Computed values

Compound  Space group  Case  Functional  Remark  Result
ScO2  #12  +1.5% uniaxial strain along [100]  PET-OMat-S+D3(BJ) (machine-learned potential)  -  min. optical phonon freq. at Γ (imag. as negative) 193.3 cm⁻¹
Cs2Tl2MgBr6  C2/m  -  r2SCAN+rVV10  -  E_above_hull 91 meV atom⁻¹; atomisation energy per atom 3.04 eV atom⁻¹; density 4.74 g/cc; E_form (SOC) -1.466 eV atom⁻¹
Ti2AuSn  #123  -  r²SCAN  -  Ti-projected spin moment magnitude from a calculation with spin-orbit coupling 1.06 μB
amorphous Sb33Te35Se32  -  -  r2SCAN+rVV10  a learned potential made the glass; this method failed its lab check; its conductivities tend to be low  Allen-Feldman thermal conductivity at 100 K 0.157 W/(m·K); Allen-Feldman thermal conductivity at 150 K 0.165 W/(m·K); Allen-Feldman thermal conductivity at 200 K 0.168 W/(m·K); Allen-Feldman thermal conductivity at 250 K 0.170 W/(m·K); Allen-Feldman thermal conductivity at 400 K 0.172 W/(m·K); Allen-Feldman thermal conductivity at 500 K 0.172 W/(m·K)